Task: estimate the DFT-r2SCAN result for NaZnGe [P4/nmm].
Answer: B0 38 GPa